First-principles data

Q: What does r2SCAN give for Fe₃Se₄ (I4₁, #80)?
A: The conventional cell volume (Z = 4) is 727.2 Å³.

Q: What does PET-MAD-S 1.6 (machine-learned potential) give for BaLuPd₂Ga₂ (P-3m1, #164)?
A: The volume of the unit cell (Z = 1) is 136.5 Å³.

Task: estimate the r2SCAN result for InAl₃Sb₄ (Pmm2, #25).
Answer: cell volume 246.1 Å³ and number of formula units Z 1

Task: estimate the r2SCAN result for Al₄Hf₃C₆ (R-3m, #166).
Answer: unit-cell volume (hexagonal axes, 39 atoms) 464.3 Å³

Task: estimate the r2SCAN+rVV10 result for BaSr₂La₂YTe₆ (R-3m, #166).
Answer: unit cell volume (hexagonal axes) 1280 Å³, number of formula units Z 3 and volume per atom 35.56 Å³

Q: What does PET-OMat-S (machine-learned potential) give for Zn₂SbV₃O₈ (R-3m, #166) (remark: not the ground state)?
A: The cell volume (hexagonal axes) is 508.4 Å³ and the number of formula units Z is 3.

Q: What does r2SCAN give for Li₃GdAs₂ (P-3m1, #164)?
A: The unit cell volume (6 atoms) is 106.5 Å³.

Q: What does r2SCAN+D3(BJ) give for Bi3SbS2TeSe3 (Cm)?
A: The cell volume V (Z = 2) is 570.6 Å³.